We ran DFT-r2SCAN on Ca3Au4In7 (space group C2/m) and found that its unit cell volume (Z = 2) is 662.2 Å³.

We ran r²SCAN+U on BaV2(P2O7)2 (space group P-1) and found that its cell volume (Z = 1) is 285.8 Å³ and its volume per atom is 13.61 Å³.

We ran SevenNet-l3i5+D3(BJ) (machine-learned potential) on BiGaO2S (space group P4mm) and found that its unit-cell volume (5 atoms) is 80.04 Å³.

When TaNiBe2B2 (space group Cmmm) is calculated with DFT-r2SCAN, the unit cell volume is 106.0 Å³ and the number of formula units Z is 2.

We ran r²SCAN+U on Co2AlO4 (space group Imma) and found that its volume of the conventional unit cell (28 atoms) is 265.4 Å³.

When GaN4Sc3 (space group Pmmm) is calculated with DFT-r2SCAN, the conventional cell volume is 87.47 Å³ and the number of formula units Z is 1.

When BaZr(BO3)2 (barium zirconium borate) (space group R-3) is calculated with r²SCANh, the unit cell volume (hexagonal axes, Z = 3) is 392.4 Å³.

We ran DFT-r2SCAN on L10 InMg and found that its cell volume V is 45.15 Å³ and its number of atoms in the cell is 2.

When ZnSe (zinc monoselenide) is calculated with DFT-PBE, the cell volume V (Z = 4) is 187.8 Å³.

We ran DFT-r2SCAN on CuLi3O8Si2Sr2 (space group P2_12_12) and found that its cell volume V (32 atoms) is 363.5 Å³.

When SrFeIrSe6 (space group P312) is calculated with DFT (LDA) (remark: doubtful), the conventional cell volume is 192.4 Å³ and the number of atoms in the cell is 9.

When keithconnite (Pd20Te7) is calculated with DFT-r2SCAN, the volume of the conventional unit cell (hexagonal axes) is 1394 Å³ and the number of formula units Z is 3.

We ran r²SCAN+rVV10 on As2BaGe (space group I-42d) and found that its cell volume is 446.9 Å³ and its number of atoms in the cell is 16.

When BaS3 (barium trisulfide) (space group Aea2) is calculated with DFT-HSE06, the unit cell volume (Z = 4) is 462.5 Å³ and the volume per atom is 28.90 Å³.

We ran DFT-PBEsol on YNbO4 (space group P21) and found that its unit cell volume (12 atoms) is 141.0 Å³.

When Y2In3Sn3 (space group Pmmm) is calculated with DFT-r2SCAN, the volume of the unit cell (8 atoms) is 202.3 Å³ and the volume per atom is 25.29 Å³.

When CuN2Ti (space group P6_3/mmc) is calculated with PET-OMat-S (machine-learned potential), the cell volume V (Z = 2) is 78.43 Å³.

We ran rigid-ion Morse (force field) on SrSnO3 (strontium tin oxide) (space group P4/mbm) and found that its conventional cell volume is 133.9 Å³, its number of atoms in the cell is 10 and its volume per atom is 13.39 Å³.

We ran r²SCAN+rVV10+SOC on Hg5Mg3S6Se2 (space group P3m1) and found that its conventional cell volume is 401.8 Å³ and its number of formula units Z is 1.

We ran r²SCAN+rVV10 on Cs3O18Sb5Zn4 (space group C2) and found that its unit cell volume is 1046 Å³, its number of formula units Z is 2 and its volume per atom is 17.43 Å³.

When Cs12O2Br5Cl3 (space group R32) is calculated with SevenNet-0 (machine-learned potential), the volume of the unit cell (hexagonal axes) is 2902 Å³ and the number of formula units Z is 3.

We ran DFT-PBEsol on AlCLa2Th (space group P4/mmm) and found that its cell volume (5 atoms) is 131.3 Å³.

We ran MACE-MPA-0 (machine-learned potential) on Cu2Ga2Zr (space group I4/mmm) and found that its unit cell volume (Z = 2) is 157.8 Å³.

When InKTe2 (space group I-42d) is calculated with DFT-HSE06, the cell volume (16 atoms) is 664.2 Å³.

We ran AM05 on HfRhCuSi2 (space group I-4m2) and found that its volume of the conventional unit cell is 142.7 Å³ and its number of formula units Z is 2.

We ran vdW-DF-cx on ScN (scandium(III) nitride) (space group P6_3/mmc) and found that its volume of the conventional unit cell is 53.17 Å³ and its number of formula units Z is 2.

We ran SevenNet-l3i5 (machine-learned potential) on MoO6W (space group Pmm2) and found that its conventional cell volume is 116.6 Å³ and its number of formula units Z is 1.

When CoH6LiNa2 (space group P-3m1) is calculated with DFT-r2SCAN, the unit cell volume is 104.5 Å³, the number of atoms in the cell is 10 and the volume per atom is 10.45 Å³.

When BaRhO3 (barium rhodate) (space group Pm-3m) is calculated with DFT-r2SCAN, the cell volume V is 65.00 Å³ and the number of formula units Z is 1.

We ran PBE+U on Ag3Cr2NiO6 (space group C2/m) and found that its conventional cell volume (24 atoms) is 297.4 Å³.

When α-trizinc diphosphide is calculated with DFT-r2SCAN, the unit cell volume is 731.2 Å³ and the number of formula units Z is 8.

We ran MACE-MPA-0 (machine-learned potential) on orthorhombic perovskite CaCrO3 (remark: not the ground state) and found that its volume of the unit cell is 221.2 Å³ and its number of atoms in the cell is 20.